r2SCAN+U run on Al3Cr2V3O12 [R3] finished: ρ = 4.67 g cm⁻³, ΔE vs. competing phases = 19 meV per atom
PBE+D3(BJ) run on Bi2SSeTe [R3m], sheet, 2 layers finished: cleaving energy = 0.4 J/m^2